{"formula": "GaSb-I", "case": "absolute temperature 300 K", "xc": "r2SCAN+rVV10", "median phonon MFP for thermal transport [nm]": 480, "median phonon group velocity (heat-carrying modes) [km/s]": 2.3, "median τph (heat carriers) [ps]": 250}
{"formula": "Cd2Sn2AsP3", "sg": "C2", "case": "at 300 K", "xc": "r2SCAN+rVV10", "median phonon MFP for thermal transport [nm]": 310, "median phonon group velocity (heat-carrying modes) [km/s]": 2.4, "median τph (heat carriers) [ps]": 140}
{"formula": "Mn3Se6Ti", "sg": "R3", "case": "absolute temperature 300 K", "xc": "r²SCAN", "median phonon MFP for thermal transport [nm]": 17, "median phonon group velocity (heat-carrying modes) [km/s]": 2.0, "median τph (heat carriers) [ps]": 7.5}
{"formula": "Zn2SnS4", "sg": "I-42m", "case": "at 600 K", "xc": "r²SCAN", "median phonon MFP for thermal transport [nm]": 66, "median phonon group velocity (heat-carrying modes) [km/s]": 2.4, "median τph (heat carriers) [ps]": 26}
{"formula": "La2Se4Sr", "sg": "Fd-3m", "case": "absolute temperature 300 K", "xc": "r2SCAN+rVV10", "median phonon MFP for thermal transport [nm]": 22, "median phonon group velocity (heat-carrying modes) [km/s]": 1.7, "median τph (heat carriers) [ps]": 13}
{"formula": "BiBrCdSe2", "sg": "Pnma", "case": "absolute temperature 300 K", "xc": "r2SCAN+rVV10", "median phonon MFP for thermal transport [nm]": 13, "median phonon group velocity (heat-carrying modes) [km/s]": 1.3, "median τph (heat carriers) [ps]": 9.5}
{"formula": "AgCe3GeS7", "sg": "P6_3", "case": "absolute temperature 300 K", "xc": "r²SCAN", "median phonon MFP for thermal transport [nm]": 25, "median phonon group velocity (heat-carrying modes) [km/s]": 2.3, "median τph (heat carriers) [ps]": 13}
{"formula": "Cl4GaK", "sg": "Pnna", "case": "absolute temperature 300 K", "xc": "r2SCAN+rVV10", "median phonon MFP for thermal transport [nm]": 4.7, "median phonon group velocity (heat-carrying modes) [km/s]": 1.5, "median τph (heat carriers) [ps]": 3.0}